Computed values

According to r²SCAN, orthorhombic LaAuGa3 [Cmcm, no. 63] has a width of hyperbolic range of 0.00 eV and a mean interband ε2 from 800 to 2500 nm of 28.

According to r2SCAN+rVV10, orthorhombic SrBi3 [Immm, no. 71] has a width of hyperbolic range of 0.00 eV and a mean interband ε2 from 800 to 2500 nm of 38.

At the r2SCAN+rVV10 level, Y8CuTe4Se3 [R-3m] shows a width of hyperbolic range of 0.00 eV and a mean interband ε2 from 800 to 2500 nm of 23.

According to r²SCAN, tetragonal Y2NiCu3Ge4 [P-4m2, no. 115] has a width of hyperbolic range of 0.00 eV and a mean interband ε2 from 800 to 2500 nm of 30.

At the r²SCAN level, tetragonal LaIrPtSn2 [P4/nmm, no. 129] shows a width of hyperbolic range of 0.00 eV and a mean interband ε2 from 800 to 2500 nm of 37.

At the r²SCAN level, monoclinic Mg8Ir2Zn [C2/m, no. 12] shows a width of hyperbolic range of 0.00 eV and a mean interband ε2 from 800 to 2500 nm of 44.

According to r²SCAN, trigonal SrCaCu2Zn2 [P-3m1, no. 164] has a width of hyperbolic range of 0.00 eV and a mean interband ε2 from 800 to 2500 nm of 23.

At the r²SCAN level, Zr4Zn2S [C2/m] shows a width of hyperbolic range of 0.00 eV and a mean interband ε2 from 800 to 2500 nm of 30.

According to r²SCAN, Sr2Ag12Al5 [R-3m] has a width of hyperbolic range of 0.00 eV and a mean interband ε2 from 800 to 2500 nm of 62.

At the r²SCAN level, LuTaB4 [Immm] shows a width of hyperbolic range of 0.00 eV and a mean interband ε2 from 800 to 2500 nm of 32.

At the r²SCAN level, tetragonal Ni5Cu2Sb [I4/mmm, no. 139] shows a width of hyperbolic range of 0.00 eV and a mean interband ε2 from 800 to 2500 nm of 51.

At the r²SCAN level, LiSc3Ru2 [P4/mmm] shows a width of hyperbolic range of 0.00 eV and a mean interband ε2 from 800 to 2500 nm of 19.

At the r²SCAN level, orthorhombic TiVCr [Imma, no. 74] shows a width of hyperbolic range of 0.00 eV and a mean interband ε2 from 800 to 2500 nm of 48.

According to r²SCAN, rhombohedral Ba2NiCuIn6 [R-3m, no. 166] has a width of hyperbolic range of 0.00 eV and a mean interband ε2 from 800 to 2500 nm of 46.

According to r²SCAN, orthorhombic SrMg5Cu2 [Immm, no. 71] has a width of hyperbolic range of 0.00 eV and a mean interband ε2 from 800 to 2500 nm of 35.

According to r²SCAN, orthorhombic YNi5Al7 [Imm2, no. 44] has a width of hyperbolic range of 0.00 eV and a mean interband ε2 from 800 to 2500 nm of 51.

According to r²SCAN, trigonal Y2Au6In [P-3m1, no. 164] has a width of hyperbolic range of 0.00 eV and a mean interband ε2 from 800 to 2500 nm of 53.

According to r²SCAN, orthorhombic PdAu5Zn6 [Immm, no. 71] has a width of hyperbolic range of 0.00 eV and a mean interband ε2 from 800 to 2500 nm of 15.

At the r²SCAN level, tetragonal MgZn3Al12 [P4/mmm, no. 123] shows a width of hyperbolic range of 0.00 eV and a mean interband ε2 from 800 to 2500 nm of 47.

According to r²SCAN, orthorhombic LaRh3Sn2 [Imma, no. 74] has a width of hyperbolic range of 0.00 eV and a mean interband ε2 from 800 to 2500 nm of 42.

At the r²SCAN level, monoclinic RbAu2In2 [C2/m, no. 12] shows a width of hyperbolic range of 0.00 eV and a mean interband ε2 from 800 to 2500 nm of 33.

According to r²SCAN, monoclinic Ba2Au6SnSb [C2/m, no. 12] has a width of hyperbolic range of 0.00 eV and a mean interband ε2 from 800 to 2500 nm of 37.

According to r²SCAN, orthorhombic Zr2TaAg [Pmmm, no. 47] has a width of hyperbolic range of 0.00 eV and a mean interband ε2 from 800 to 2500 nm of 45.

According to r²SCAN, Mg3RhAu [Cmcm] has a width of hyperbolic range of 0.00 eV and a mean interband ε2 from 800 to 2500 nm of 30.

At the r²SCAN level, tetragonal LaZn11 [I41/amd, no. 141] shows a width of hyperbolic range of 0.00 eV and a mean interband ε2 from 800 to 2500 nm of 50.

According to r²SCAN, Sc2PdPt2Zn [Ibam] has a width of hyperbolic range of 0.00 eV and a mean interband ε2 from 800 to 2500 nm of 47.

At the r²SCAN level, rhombohedral LaSc3Al8 [R3m, no. 160] shows a width of hyperbolic range of 0.00 eV and a mean interband ε2 from 800 to 2500 nm of 38.

According to r²SCAN, tetragonal Fe3Al [I4/mmm, no. 139] has a width of hyperbolic range of 0.00 eV and a mean interband ε2 from 800 to 2500 nm of 20.

At the r²SCAN level, orthorhombic Mg2NiPdGe2 [Ibam, no. 72] shows a width of hyperbolic range of 0.00 eV and a mean interband ε2 from 800 to 2500 nm of 27.

According to r²SCAN, YNi4Zn [Cmmm] has a width of hyperbolic range of 0.00 eV and a mean interband ε2 from 800 to 2500 nm of 44.

At the r²SCAN level, VWMo [C2/m] shows a width of hyperbolic range of 0.00 eV and a mean interband ε2 from 800 to 2500 nm of 41.

According to r²SCAN, Zr2PtGa8 [P4/mmm] has a width of hyperbolic range of 0.00 eV and a mean interband ε2 from 800 to 2500 nm of 49.